Computed values

Within SCAN, L12 FeNi3 is found to have a magnetic moment of 5.33 μB per formula unit.
Y3Mn8Pb4 (P63mc) was studied in PBE (remark: another spin order may be lower), where its magnetic moment per formula unit equals 15.85 μB.
Within PBEsol+SOC, Co3CuN (Pm-3m) is found to have a magnetic moment per formula unit of 4.03 μB.
TaCo7 (Fm-3m) was studied in HSE03 (remark: another spin order may be lower), where its net moment equals 11.64 μB/formula unit.
VO2 (Pmc21) was studied in r²SCAN (remark: not the ground state; doubtful: the cell's symmetry or starting geometry may have kept it from a lower structure), where its magnetic moment equals 0.00 μB/formula unit.
CCr4Cu2N (Pmm2, no. 25) was studied in r²SCAN (remark: doubtful; another spin order may be lower), where its total magnetic moment equals 0.78 μB/formula unit.
Within r²SCAN, orthorhombic LaO4Ta is found to have a magnetic moment of 0.00 μB per formula unit.
Within HSE06+D3, cubic CdTe (F-43m, no. 216) is found to have a total magnetic moment of 0.00 μB/formula unit.
Within LAK, Al4CoNbNi2 (P4/mmm, no. 123) (remark: another spin order may be lower) is found to have a magnetic moment per formula unit of 1.81 μB.
RbTiCl3 (P-6m2) was studied in r²SCAN+rVV10, where its total magnetic moment equals 0.00 μB per formula unit.
C3Mo3Sc (Pm-3m, no. 221) was studied in r²SCAN, where its net magnetic moment equals 0.00 μB per formula unit.
Within HSE06, Ba2HfO4 (I4/mmm) is found to have a magnetic moment of 0.00 μB per formula unit.